Calculated properties

r2SCAN+rVV10 gives C8H10O2 [P2_1/c] an E above hull of 163 meV per atom, a cohesion energy of 4.79 eV atom⁻¹ and a calculated density of 1.41 g cm⁻³.
r2SCAN+U predicts that Rb3PuF7 [Cm] has an E above hull of 3 meV per atom and a calculated density of 4.49 g cm⁻³.